According to r2SCAN, Ca1 Ge1 Ni4 P2 (P4/mmm) has an EFG tensor eigenvalue V_zz for Ca of -1.01 ×10²¹ V/m², a Ca quadrupolar asymmetry parameter η_Q of 0.00, a magnitude of the Ca quadrupole coupling constant of 1.00 MHz, a highest ν_NQR(Ca) of 0.214 MHz, an EFG tensor eigenvalue V_zz for Ni of -1.87 ×10²¹ V/m² and a Ni quadrupolar asymmetry parameter η_Q of 0.50.